r²SCAN+U predicts that BiCu(PO4)2 (space group P21/m) has a Vzz(Bi) of 15.1 ×10²¹ V/m², an electric field gradient asymmetry η at the bismuth nucleus of 0.15, an abs(CQ) for Bi of 154 MHz, a maximum bismuth nuclear quadrupole resonance (NQR) frequency of 25.6 MHz, a Vzz(Cu) of -14.8 ×10²¹ V/m² and an electric field gradient asymmetry η at the copper nucleus of 0.85. HSE06 gives Sc3RhNi2 (space group P4/mmm) a formation enthalpy of -0.8 eV/atom.